O3-RhNaO2, -1.5% (0001) biaxial strain by revPBE -> direction-averaged hole mass mh (harmonic mean) 3.847 m₀, strain energy Es 4.682 meV per atom, mean in-plane normal stress in the tension-positive convention -4.227 GPa
Mg3GaAlO6 (space group R3m), +1.5% uniaxial strain along [0001] by r2SCAN+rVV10 -> direction-averaged hole mass mh (harmonic mean) 2.793 m₀, strain energy Es 1.705 meV per atom, σ (uniaxial, tension positive) 3.403 GPa
Zn3PbMgS5 (space group R3m, No. 160) by PW91 -> direction-averaged hole mass mh (harmonic mean) 1.516 m₀
ZnK4As2 (space group R-3m, No. 166), at 1.5 gigapascals by DFT-PBEsol (remark: doubtful) -> direction-averaged hole mass mh (harmonic mean) 2.209 m₀
ordered Si0.5Ge0.5O2 (space group I41md, No. 109) by RPBE -> direction-averaged hole mass mh (harmonic mean) 1.321 m₀
ZnBaOSe (space group Pm, No. 6), -3% (001) biaxial strain by DFT-PBE (remark: doubtful) -> direction-averaged hole mass mh (harmonic mean) 0.583 m₀, strain energy Es 8.447 meV per atom
BaTe2 (barium ditelluride) (space group I4/mcm, No. 140), +2% (001) biaxial strain by DFT-r2SCAN -> direction-averaged hole mass mh (harmonic mean) 0.433 m₀, strain energy Es 6.001 meV per atom, mean in-plane normal stress in the tension-positive convention 1.239 GPa
AlGa2PSb2 (space group I-4m2, No. 119) by rSCAN -> direction-averaged hole mass mh (harmonic mean) 0.151 m₀
Nb2Ta2Ba5O15 (space group P-3m1, No. 164) by DFT-PBEsol -> direction-averaged hole mass mh (harmonic mean) 1.451 m₀, Voigt–Reuss–Hill shear modulus 64.20 GPa, E_VRH 164.4 GPa, stiffness matrix element C11 243.1 GPa, stiffness matrix element C12 82.38 GPa, stiffness matrix element C13 73.68 GPa
cubic scandium fluoride by DFT-PBEsol (remark: doubtful) -> direction-averaged hole mass mh (harmonic mean) 3.658 m₀
PbCdS2 (space group P-4m2, No. 115), in the CdHgS2 lattice by GLLB-SC -> direction-averaged hole mass mh (harmonic mean) 0.682 m₀
ordered Sr0.75Ca0.25Se (space group Pm-3m, No. 221) by DFT-PBEsol -> direction-averaged hole mass mh (harmonic mean) 0.389 m₀, Voigt–Reuss–Hill shear modulus 30.25 GPa, E_VRH 74.68 GPa, maximum zone-centre vibrational frequency of the computational cell 161.0 cm-1, E_mix (ref. SrSe and CaSe, both Fm-3m) 18.05 meV per atom, ν_VRH 0.235
Al2InPAs2 (space group I-4m2, No. 119), (001) biaxial strain, ε∥ = +1.5%, ε⊥ = 0 by DFT (LDA) -> direction-averaged hole mass mh (harmonic mean) 0.189 m₀, strain energy Es 5.232 meV per atom, mean in-plane normal stress in the tension-positive convention 2.339 GPa
HgF2 (mercuric fluoride) (space group Fm-3m, No. 225), at 3 gigapascals by DFT-PBEsol -> direction-averaged hole mass mh (harmonic mean) 2.324 m₀
ordered In0.25Al0.75P0.5As0.5 (space group Pmm2, No. 25) by mBJ -> direction-averaged hole mass mh (harmonic mean) 0.350 m₀
ordered Zr0.25Ti0.75O2 (space group P-4m2, No. 115), at 16 gigapascals by GFN1-xTB (tight binding) (remark: doubtful) -> direction-averaged hole mass mh (harmonic mean) 1.079 m₀